DFT results

Q: What does HSE06+D3 give for BaCu2O4 (Cmmm)?
A: The theoretical minimum direct band gap is 3.05 eV, the theoretical Eg (with SOC) is 2.70 eV, the ρ is 5.17 g/cc and the energy relative to competing phases is 25 meV per atom.